Simulation summary

Calculations on SbO2F (Pnna, No. 52) with r²SCAN shifted to the HSE06 gap yield an onset of direct absorption at 1 per μm of 3.79 eV, a computed onset above band gap of 0.27 eV, an onset of direct absorption at 10 per μm of 4.88 eV, a direct absorption at 589 nm of 0.00 per μm and an efficiency of an ideal solar cell 0.5 μm thick by direct absorption of 0.3 %.

Calculations on Sn3Ir4NiLa2 (P-4m2, No. 115) with r²SCAN yield a states at the Fermi level of 0.52 per eV per atom.